{"compound": "Ni2 Si2 Tb1", "space_group": "#139", "method": "r2SCAN", "product of resistivity and electron mean free path along the least favourable axis [×10⁻¹⁶ Ω m²]": 11.7}
{"compound": "Al4 Au2 Ca1 Si1", "space_group": "#129", "method": "r2SCAN", "product of resistivity and electron mean free path along the least favourable axis [×10⁻¹⁶ Ω m²]": 26.3}
{"compound": "Au2 Y6 Zn1", "space_group": "#71", "method": "r2SCAN", "product of resistivity and electron mean free path along the least favourable axis [×10⁻¹⁶ Ω m²]": 47.9}
{"compound": "Ca3 Mg2 Zn9", "space_group": "#71", "method": "r2SCAN", "product of resistivity and electron mean free path along the least favourable axis [×10⁻¹⁶ Ω m²]": 19.6}
{"compound": "Au4 Ga7 La3", "space_group": "#12", "method": "r2SCAN", "product of resistivity and electron mean free path along the least favourable axis [×10⁻¹⁶ Ω m²]": 32.2}
{"compound": "Al2 Au7 Sn2", "space_group": "#2", "method": "r2SCAN", "product of resistivity and electron mean free path along the least favourable axis [×10⁻¹⁶ Ω m²]": 17.5}
{"compound": "Ba2Pd6As3", "space_group": "P-62m", "method": "r2SCAN", "product of resistivity and electron mean free path along the least favourable axis [×10⁻¹⁶ Ω m²]": 47.8}
{"compound": "Mg3Au2", "space_group": "I4/mmm", "method": "r2SCAN", "product of resistivity and electron mean free path along the least favourable axis [×10⁻¹⁶ Ω m²]": 11.5}
{"compound": "Ir2 Sc1 Y2", "space_group": "#127", "method": "r2SCAN", "product of resistivity and electron mean free path along the least favourable axis [×10⁻¹⁶ Ω m²]": 24.0}
{"compound": "Au1 B1 Ni3 Y1", "space_group": "#191", "method": "r2SCAN", "product of resistivity and electron mean free path along the least favourable axis [×10⁻¹⁶ Ω m²]": 15.5}
{"compound": "Al4 Ba1 Pt1", "space_group": "#51", "method": "r2SCAN", "product of resistivity and electron mean free path along the least favourable axis [×10⁻¹⁶ Ω m²]": 47.6}
{"compound": "Pd2 Y1", "space_group": "#191", "method": "r2SCAN", "product of resistivity and electron mean free path along the least favourable axis [×10⁻¹⁶ Ω m²]": 24.1}
{"compound": "Au1 Ca2 Y1", "space_group": "#99", "method": "r2SCAN", "product of resistivity and electron mean free path along the least favourable axis [×10⁻¹⁶ Ω m²]": 25.9, "charge-current spin polarization P_j [%]": 8}
{"compound": "Ag1 Sn3 Te4", "space_group": "#139", "method": "r2SCAN+rVV10", "product of resistivity and electron mean free path along the least favourable axis [×10⁻¹⁶ Ω m²]": 23.6}
{"compound": "Cr1 Ga1 Mn6 N2", "space_group": "#123", "method": "r2SCAN", "product of resistivity and electron mean free path along the least favourable axis [×10⁻¹⁶ Ω m²]": 32.9, "charge-current spin polarization P_j [%]": 12}
{"compound": "CuGaSe2", "space_group": "P3m1", "method": "r2SCAN", "product of resistivity and electron mean free path along the least favourable axis [×10⁻¹⁶ Ω m²]": 204}